Simulation summary

[r2SCAN] β-PtAl: cell volume V = 28.82 Å³, number of formula units Z = 1, volume per atom = 14.41 Å³
[r2SCAN] VWGe₂Si₂ (Amm2, No. 38): cell volume V = 166.8 Å³, number of atoms in the cell = 12
[LDA] In₂GaAlP₄ (P-4m2, No. 115): cell volume V = 176.7 Å³, number of formula units Z = 1, volume per atom = 22.09 Å³
[MACE-MPA-0+D3(BJ) (machine-learned potential)] LaLu₅Sc₂O₁₂ (Cm, No. 8): cell volume V = 527.0 Å³, number of formula units Z = 2, volume per atom = 13.18 Å³
[r2SCAN] Nb2RhAl3 (P63/mmc): cell volume V = 184.9 Å³, number of atoms in the cell = 12, volume per atom = 15.41 Å³
[r2SCAN] CaGe2S2 (P-3m1): cell volume V = 121.8 Å³, number of atoms in the cell = 5, volume per atom = 24.35 Å³
[r2SCAN] Ca3Cu3Ga8 (Immm): cell volume V = 498.1 Å³, number of formula units Z = 2
[PBEsol] SrCo₂Al₃ (P6/mmm, No. 191): cell volume V (6 atoms) = 99.35 Å³
[r2SCAN+rVV10] CrH₁₆C₈O₂Br₂ (P-1, No. 2): cell volume V (Z = 1) = 264.5 Å³
[HSE06] Pd₂In₃ (P-3m1, No. 164): cell volume V (5 atoms) = 100.5 Å³
[SevenNet-0 (machine-learned potential)] ordered In₀.₅Ga₀.₅Sb (C222, No. 21): cell volume V (24 atoms) = 636.5 Å³
[HSE06+D3(BJ)] AuPSeS (P1, No. 1): cell volume V (Z = 2) = 171.4 Å³, volume per atom = 21.43 Å³
[r2SCAN] PtSi (P4/nmm, No. 129): cell volume V = 58.12 Å³, number of formula units Z = 2
[HSE06] Cu₂Al₂Te₃Se (C2, No. 5): cell volume V = 418.4 Å³, number of formula units Z = 2
[r2SCAN+SOC] ordered Hf₀.₅Zr₀.₅Ta₀.₅Nb₀.₅Sn (Aem2, No. 39): cell volume V (24 atoms) = 504.3 Å³, volume per atom = 21.01 Å³
[OFR2] Rb2TaSCl5 (I4mm): cell volume V (Z = 2) = 486.6 Å³, volume per atom = 27.03 Å³
[PBEsol] ZrV₄W (F-43m, No. 216): cell volume V = 355.8 Å³, number of atoms in the cell = 24
[r2SCANh] Al2In2PAsSb2 (Amm2): cell volume V (16 atoms) = 443.8 Å³
[r2SCAN] FeGa₂Sn (P-4, No. 81): cell volume V = 1567 Å³, number of formula units Z = 20
[PBE] B2 LuHg: cell volume V = 48.55 Å³, number of atoms in the cell = 2
[PET-OMat-S (machine-learned potential)] Hf₅Te₄ (I4/m, No. 87): cell volume V = 438.0 Å³, number of atoms in the cell = 18
[r2SCAN] BiMnO₃ (R3c, No. 161): cell volume V (hexagonal axes, 30 atoms) = 368.4 Å³, volume per atom = 12.28 Å³
[r2SCAN] ReOs₃B (P-3m1, No. 164): cell volume V = 125.8 Å³, number of formula units Z = 2, volume per atom = 12.58 Å³
[PBEsol] In₂Ga₄AlN₇ (Imm2, No. 44): cell volume V = 344.6 Å³, number of formula units Z = 2, volume per atom = 12.31 Å³
[PBEsol] MnAu₆CdAg (Cm, No. 8): cell volume V (Z = 2) = 303.5 Å³
[SG4] Mo₃Co₃Al₂ (R32, No. 155): cell volume V (hexagonal axes, 24 atoms) = 314.5 Å³
[PBEsol] Ta2PdSi2 (Immm): cell volume V (Z = 2) = 148.6 Å³
[r2SCAN] LaMn2Ni3 (Cmmm): cell volume V (12 atoms) = 188.2 Å³
[PET-OMAD-S (machine-learned potential)] W2TiAl (P42/mmc): cell volume V = 122.5 Å³, number of formula units Z = 2
[LDA] SiGeO4 (Pnc2): cell volume V = 100.1 Å³, number of formula units Z = 2, volume per atom = 8.341 Å³
[MACE-MPA-0+D3(BJ) (machine-learned potential)] Mg₂Sn₃O₈ (C2/m, No. 12): cell volume V = 327.4 Å³, number of formula units Z = 2, volume per atom = 12.59 Å³
[r2SCAN] Li₃WO₃F₃ (Cm, No. 8): cell volume V = 434.4 Å³, number of formula units Z = 4